DFT results

At the r²SCAN+rVV10 level, Rb2PuBr2Cl4 (C2/m) shows a distance to the convex hull of 1 meV atom⁻¹, a cohesive energy E<sub>c</sub> of 3.65 eV atom⁻¹, a density of 4.15 g/cm^3 and a formation energy per atom including spin-orbit coupling of -2.154 eV atom⁻¹.
At the DFT (r2SCAN) level, LaYRu<sub>4</sub> (R3m) shows a number of 4d electrons per ruthenium atom in filled states of 7.2 and a barycentre of the filled part of the Ru 4d band referenced to the Fermi energy of -2.21 eV.
According to DFT (r2SCAN), the O-terminated diamond(110)–CuS<sub>2</sub> interface has an interface energy per unit area of 2.43 J m⁻².
According to DFT (r2SCAN), ScMgIr<sub>4</sub>Ga<sub>2</sub> (P4/mmm) has a Fermi-level density of states g(E<sub>F</sub>) in the presence of SOC of 0.18 per eV per atom.